First-principles data

PdNi$_{2}$ (C2/c, monoclinic); EAM (force field); cell volume V 148.9 Å³; number of atoms in the cell 12; volume per atom 12.41 Å³
MgSe$_{2}$ (P6$_{3}$/mmc, hexagonal); PET-OMAD-S (machine-learned potential); unit cell volume (6 atoms) 146.3 Å³
RhSiSb (C2/m, monoclinic); r2SCAN+rVV10; cell volume 1159 Å³; number of formula units Z 20
VNbCB (R3m, rhombohedral); PET-OMAD-S (machine-learned potential); volume of the conventional unit cell (hexagonal axes, Z = 3) 124.1 Å³
CdZnSn$_{2}$O$_{6}$ (R3, rhombohedral); PBEsol; unit cell volume (hexagonal axes) 362.8 Å³; number of formula units Z 3
GeSi$_{6}$C (P3m1, trigonal); PBEsol; cell volume (8 atoms) 141.7 Å³
TiMnTe8 (P422); PBEsol; cell volume 276.5 Å³; number of formula units Z 1
Cd$_{5}$ZnSSe$_{5}$ (Pm, monoclinic); RPBE; volume of the conventional unit cell 346.3 Å³; number of atoms in the cell 12
SmPtGe (Imm2, orthorhombic); PBE; cell volume V (12 atoms) 247.0 Å³
NaMg$_{4}$ (I-4, tetragonal); r2SCAN; volume of the unit cell 1537 Å³; number of atoms in the cell 60
La$_{2}$Pd$_{4}$Si$_{4}$ON (P4/mmm, tetragonal); PBEsol; unit cell volume 193.9 Å³; number of atoms in the cell 12
CdCuO$_{2}$ (P4/mmm, tetragonal); CHGNet 0.3.0 (machine-learned potential); cell volume (4 atoms) 47.09 Å³
B27 titanium monosilicide; r2SCAN+D3; cell volume 115.7 Å³; number of formula units Z 4
Fe7Co (I4/mmm); EAM (force field); unit cell volume 186.4 Å³; number of atoms in the cell 16
InGaAsSb (R3m, rhombohedral); PBEsol; unit-cell volume (hexagonal axes) 343.1 Å³; number of atoms in the cell 12; volume per atom 28.59 Å³
Cs2Cu2PuO6 (C2/m); r2SCAN+U; unit cell volume (Z = 2) 393.8 Å³; volume per atom 17.90 Å³
Ag$_{5}$Al (C2/m, monoclinic); PBEsol; cell volume 196.4 Å³; number of atoms in the cell 12; volume per atom 16.37 Å³
Ag$_{2}$CdSiSe$_{2}$Te$_{2}$ (Pc, monoclinic); r2SCAN; volume of the conventional unit cell 455.6 Å³; number of formula units Z 2
Nb6FeAs2 (P-62m); PBEsol; unit cell volume (Z = 1) 145.4 Å³
Si$_{3}$Ge (C2, monoclinic); Tersoff (force field); unit cell volume 461.9 Å³; number of formula units Z 6
Au$_{3}$InSb$_{2}$ (I4/mmm, tetragonal); PET-MAD-S 1.6 (machine-learned potential); cell volume V (Z = 2) 279.9 Å³; volume per atom 23.33 Å³
SnS$_{8}$F$_{2}$ (P1, triclinic); r2SCAN; volume of the unit cell (11 atoms) 275.6 Å³; volume per atom 25.05 Å³
SnGe$_{2}$SiO$_{8}$ (P2/m, monoclinic); PBEsol; unit cell volume 116.2 Å³; number of atoms in the cell 12
Mg$_{4}$IrPtAl$_{2}$ (P-6m2, hexagonal); PBEsol; conventional cell volume (8 atoms) 139.7 Å³